Computed values

monoclinic Ba3Ag2S4 (barium silver sulfide) [C2/m], negative charge carriers (e⁻) by r2SCAN + spin-orbit coupling → absolute Seebeck coefficient S(T = 600 K) at doping level N = 1e+18 cm⁻³ -531 uV/K, absolute Seebeck coefficient S(T = 600 K) at doping level N = 1e+19 cm⁻³ -339 uV/K, absolute Seebeck coefficient S(T = 600 K) at doping level N = 1e+20 cm⁻³ -182 uV/K, absolute Seebeck coefficient S(T = 600 K) at doping level N = 1e+21 cm⁻³ -57 uV/K
monoclinic La11Ni4Ge6 (lanthanum nickel germanide) [C2/m] by r2SCAN meta-GGA → B0 59 GPa
triclinic Ca4Co3C5 (calcium cobalt carbide) [P-1] by r2SCAN meta-GGA → elastic modulus c24 19.3 GPa, elastic modulus c25 -1.4 GPa, elastic modulus c26 3.0 GPa, elastic modulus c34 19.8 GPa, elastic modulus c35 0.7 GPa, elastic modulus c36 -2.9 GPa
monoclinic ZrO2, migration of the La interstitial, charge state +3 by r2SCAN meta-GGA (remark: this method missed its lab check) → migration energy along the [1 -1 0] direction 1.94 eV
tetragonal La2Pd4GaAs3 (lanthanum palladium gallium arsenide) [P-4m2] by HSE06 hybrid DFT → calculated energy band gap 0.00 eV
trigonal MoTaNb2C2 (molybdenum tantalum niobium carbide) [P3m1] by HSE06 hybrid DFT → calculated energy band gap 0.00 eV
monoclinic AgBiGe2Se6 [C2/c] by r2SCAN+rVV10 → electron effective mass at 11° from the normal to the bc plane 0.26 m₀, effective electron mass at 11° to the c direction 0.40 m₀, electron effective mass along [010] 0.52 m₀
cubic intermetallic CaScAl4 [F-43m] by r2SCAN meta-GGA → 3d-projected local density of states at the Fermi level per eV per calcium atom 0.47, 3d-projected local density of states at the Fermi level per eV per scandium atom 1.19, 3p-projected local density of states at the Fermi level per eV per aluminum atom 0.30
MgTiNi2Sb2 [I-42d], holes by HSE06 + spin-orbit coupling → max. power factor/τ (T = 300 K) 11 ×10¹⁰ W/(m K² s), max. power factor/τ (T = 600 K) 38 ×10¹⁰ W/(m K² s), max. power factor/τ (T = 900 K) 71 ×10¹⁰ W/(m K² s)
tetragonal GaBAs2 [P-4m2] by M05-2X → calculated energy band gap 3.50 eV
monoclinic intermetallic Ti2Nb6Pt [C2/m] by r2SCAN meta-GGA → interband ε2 at 3 eV 17, interband ε2 at 5 eV 13
orthorhombic VOBr2 [Immm], FM by r2SCAN+D3(BJ) → net spin moment 0.25 Bohr magnetons per atom
triclinic AgMnF5 (silver manganese fluoride) [P-1] by r2SCAN+U → density ρ 4.43 g/cm³
BaMgAu2Ga [I-4m2], (100) surface, 4.4 Å film by HSE06 hybrid DFT → calculated energy band gap 0.00 eV
PtSi3P2 [P1] by r2SCAN meta-GGA → vibrational Helmholtz free energy at 50 K 58 meV/atom, vibrational Helmholtz free energy at 100 K 56 meV/atom, vibrational Helmholtz free energy at 200 K 47 meV/atom, vibrational Helmholtz free energy at 298 K 30 meV/atom, vibrational Helmholtz free energy at 600 K -61 meV/atom, vibrational Helmholtz free energy at 1000 K -238 meV/atom
orthorhombic AgInSnS4 (silver indium tin sulfide) [Imma] by strained cells' levels (r2SCAN, without spin-orbit coupling) → DP constant for holes 1.8 eV
tetragonal HfZrSb (hafnium zirconium antimonide) [P4/nmm] by r2SCAN, from the Fermi surface → average plasma frequency 3.89 eV
rhombohedral Y2GeTe [R3m] by r2SCAN+rVV10 → DOS(EF) 0.070 per eV per atom
Y5MgRh6 [Immm] by r2SCAN meta-GGA → average QTAIM atomic volume of Y 14.2 Å3, average QTAIM atomic volume of Mg 6.1 Å3, average QTAIM atomic volume of Rh 25.4 Å3
triclinic Co2Mn3Sn(PO4)6 [P1] by HSE06 hybrid DFT → size of the largest magnetic moment inside any manganese atomic sphere 3.29 Bohr magnetons, size of the largest magnetic moment inside any cobalt atomic sphere 2.67 Bohr magnetons
tetragonal LuPaO4 (lutetium protactinium oxide) [P4/mmm] by r2SCAN meta-GGA → Vzz at the Lu nucleus -0.031 ×10²¹ V/m², ηQ(Lu) 0.00, Lu quadrupolar coupling magnitude 2.60 MHz, highest pure quadrupole resonance frequency of lutetium 0.558 MHz, Vzz at the Pa nucleus 6.00 ×10²¹ V/m², ηQ(Pa) 0.00
monoclinic Nd2Ta2O7Cl2 [C2/m] by r2SCAN meta-GGA → Vzz at the Ta nucleus 15.8 ×10²¹ V/m², ηQ(Ta) 0.16, Ta quadrupolar coupling magnitude 1213 MHz, highest pure quadrupole resonance frequency of tantalum 259 MHz, Vzz at the Cl nucleus 3.40 ×10²¹ V/m², ηQ(Cl) 0.83
monoclinic YO(OH) [P21/m] by r2SCAN meta-GGA → B0 116 GPa
BaHf(BO3)2 [R-3c], Hf on Ba's site by r2SCAN with HSE06 band edges → (-1/-2) thermodynamic transition level above the valence band edge 5.36 eV, (-1/-2) thermodynamic transition level below the conduction band edge 1.23 eV, (-2/-3) thermodynamic transition level above the valence band edge 6.05 eV, (-2/-3) thermodynamic transition level below the conduction band edge 0.55 eV, (-3/-4) thermodynamic transition level above the valence band edge 6.28 eV
rhombohedral intermetallic Y4PdPt2 [R-3m] by r2SCAN meta-GGA → real part of the dielectric function at 633 nm -5.3, ε″(633 nm) 8.7
cubic intermetallic NiCd [Fd-3m] by r2SCAN + spin-orbit coupling → spin-only saturation magnetization μ₀M_s 0.20 T
trigonal TlNi2S3 (thallium nickel sulfide) [P-3m1] by r2SCAN shifted to the HSE06 gap → no(589 nm) 4.12, n (E ∥ c, λ = 589 nm) 3.49
GeO2 [I41/amd] by HSE06 hybrid DFT → net spin moment 0.00 Bohr magnetons per atom
trigonal AgScP2Se6 [P-31c], substitutional Br impurity at the Se site, in the growth limit that most favours this defect by r2SCAN+rVV10 with HSE06 band edges → defect formation energy at mid-gap 1.13 eV
monoclinic intermetallic Pd8Ga2Sn [C2/m] by r2SCAN meta-GGA → Vzz at the Ga nucleus 4.11 ×10²¹ V/m², ηQ(Ga) 0.57, Ga quadrupolar coupling magnitude 17.0 MHz, highest pure quadrupole resonance frequency of gallium 8.94 MHz, Vzz at the Sn nucleus -10.4 ×10²¹ V/m², ηQ(Sn) 0.01
triclinic CdC12N2H10Br2 [P-1] by r2SCAN+rVV10 → conduction-band effective mass at 5° to the b direction 2.2 m₀, me* at 28° from [101] 35 m₀
monoclinic Y2Cr4Co3C3 (yttrium chromium cobalt carbide) [C2/c] by r2SCAN meta-GGA → average QTAIM atomic volume of Y 13.4 Å3, average QTAIM atomic volume of Cr 10.4 Å3, average QTAIM atomic volume of Co 16.8 Å3, average QTAIM atomic volume of C 11.1 Å3